| Formula | Symmetry | Functional | Result |
|---|---|---|---|
| Cs4 F12 Ga2 K1 Li1 | R$\bar{3}$m | r2SCAN | rms displacement at 298 K (Cs, c) 0.151 Å; rms displacement at 298 K (Cs, perpendicular to c) 0.131 Å; rms displacement at 298 K (K, c) 0.110 Å; rms displacement at 298 K (K, perpendicular to c) 0.112 Å; rms displacement at 298 K (Li, c) 0.114 Å; rms displacement at 298 K (Li, perpendicular to c) 0.155 Å |
| Ba3 Ni1 O9 Sn2 | P$\bar{3}$m1 | r2SCAN+U | rms displacement at 298 K (Ba, c) 0.073 Å; rms displacement at 298 K (Ba, perpendicular to c) 0.073 Å; rms displacement at 298 K (Ni, c) 0.058 Å; rms displacement at 298 K (Ni, perpendicular to c) 0.057 Å; rms displacement at 298 K (Sn, c) 0.055 Å; rms displacement at 298 K (Sn, perpendicular to c) 0.055 Å |
| Ca2 Fe1 N2 | C2/m | r2SCAN | rms displacement at 298 K (Ca, a) 0.084 Å; rms displacement at 298 K (Ca, b) 0.078 Å; rms displacement at 298 K (Ca, c) 0.084 Å; rms displacement at 298 K (Fe, a) 0.077 Å; rms displacement at 298 K (Fe, b) 0.080 Å; rms displacement at 298 K (Fe, c) 0.080 Å |
| colquiriite LiCaAlF$_6$ | - | r2SCAN | rms displacement at 298 K (Li, c) 0.135 Å; rms displacement at 298 K (Li, perpendicular to c) 0.108 Å; rms displacement at 298 K (Ca, c) 0.078 Å; rms displacement at 298 K (Ca, perpendicular to c) 0.091 Å; rms displacement at 298 K (Al, c) 0.084 Å; rms displacement at 298 K (Al, perpendicular to c) 0.078 Å |
| Fe2Ni | Cmcm | r2SCAN | rms displacement at 298 K (Fe, a) 0.072 Å; rms displacement at 298 K (Fe, b) 0.066 Å; rms displacement at 298 K (Fe, c) 0.069 Å; rms displacement at 298 K (Ni, a) 0.083 Å; rms displacement at 298 K (Ni, b) 0.066 Å; rms displacement at 298 K (Ni, c) 0.071 Å |
| Al1 O4 V1 | C2/m | r2SCAN | rms displacement at 298 K (O, a) 0.075 Å; rms displacement at 298 K (O, b) 0.076 Å; rms displacement at 298 K (O, c) 0.078 Å |
| In3 Rh1 | P4$_2$/mnm | r2SCAN | rms displacement at 298 K (Rh, c) 0.081 Å; rms displacement at 298 K (Rh, perpendicular to c) 0.072 Å; rms displacement at 298 K (In, c) 0.143 Å; rms displacement at 298 K (In, perpendicular to c) 0.127 Å |
| B1 Ba2 F1 N2 | Pnma | r2SCAN | rms displacement at 298 K (Ba, a) 0.103 Å; rms displacement at 298 K (Ba, b) 0.103 Å; rms displacement at 298 K (Ba, c) 0.113 Å; rms displacement at 298 K (B, a) 0.103 Å; rms displacement at 298 K (B, b) 0.100 Å; rms displacement at 298 K (B, c) 0.103 Å |
| Ag2ScInSe4 | I-4 | r2SCAN+rVV10 | rms displacement at 298 K (Ag, c) 0.238 Å; rms displacement at 298 K (Ag, perpendicular to c) 0.242 Å; rms displacement at 298 K (Sc, c) 0.138 Å; rms displacement at 298 K (Sc, perpendicular to c) 0.150 Å; rms displacement at 298 K (In, c) 0.155 Å; rms displacement at 298 K (In, perpendicular to c) 0.156 Å |
| Cd1 Mg1 Te2 | Pmn2$_1$ | r2SCAN+rVV10 | rms displacement at 298 K (Mg, a) 0.153 Å; rms displacement at 298 K (Mg, b) 0.154 Å; rms displacement at 298 K (Mg, c) 0.152 Å; rms displacement at 298 K (Cd, a) 0.162 Å; rms displacement at 298 K (Cd, b) 0.166 Å; rms displacement at 298 K (Cd, c) 0.163 Å |
| Cr2 In1 O6 V1 | R3 | r2SCAN+U | rms displacement at 298 K (In, c) 0.066 Å; rms displacement at 298 K (In, perpendicular to c) 0.060 Å; rms displacement at 298 K (Cr, c) 0.057 Å; rms displacement at 298 K (Cr, perpendicular to c) 0.054 Å; rms displacement at 298 K (V, c) 0.059 Å; rms displacement at 298 K (V, perpendicular to c) 0.058 Å |
| Mo1 S1 Se3 W1 | P3m1 | r2SCAN+rVV10 | rms displacement at 298 K (S, c) 0.070 Å; rms displacement at 298 K (S, perpendicular to c) 0.074 Å |
| Ba2NiRuO6 | R-3m | r2SCAN+U | rms displacement at 298 K (O, c) 0.099 Å; rms displacement at 298 K (O, perpendicular to c) 0.096 Å |
| Ag2 O7 P2 | C2/c | r2SCAN | rms displacement at 298 K (O, a) 0.101 Å; rms displacement at 298 K (O, b) 0.131 Å; rms displacement at 298 K (O, c) 0.116 Å |
| Ag2 Mg1 S4 Sn1 | P$\bar{4}$2m | r2SCAN | rms displacement at 298 K (S, c) 0.123 Å; rms displacement at 298 K (S, perpendicular to c) 0.133 Å |
| Na2C2O4 | P21/c | r2SCAN | rms displacement at 298 K (O, a) 0.149 Å; rms displacement at 298 K (O, b) 0.114 Å; rms displacement at 298 K (O, c) 0.118 Å |
| Zr3NiO | Cmcm | r2SCAN | rms displacement at 298 K (O, a) 0.074 Å; rms displacement at 298 K (O, b) 0.074 Å; rms displacement at 298 K (O, c) 0.073 Å |
| Al2 Ca1 S2 Se2 | Cccm | r2SCAN | rms displacement at 298 K (Se, a) 0.092 Å; rms displacement at 298 K (Se, b) 0.123 Å; rms displacement at 298 K (Se, c) 0.096 Å; rms displacement at 298 K (S, a) 0.095 Å; rms displacement at 298 K (S, b) 0.097 Å; rms displacement at 298 K (S, c) 0.124 Å |
| N2 Sc1 Ti2 | Immm | r2SCAN | rms displacement at 298 K (N, a) 0.060 Å; rms displacement at 298 K (N, b) 0.058 Å; rms displacement at 298 K (N, c) 0.065 Å |
| Fe2 Mo1 O4 | C2/m | r2SCAN+U | rms displacement at 298 K (Fe, a) 0.071 Å; rms displacement at 298 K (Fe, b) 0.068 Å; rms displacement at 298 K (Fe, c) 0.071 Å; rms displacement at 298 K (Mo, a) 0.064 Å; rms displacement at 298 K (Mo, b) 0.060 Å; rms displacement at 298 K (Mo, c) 0.065 Å |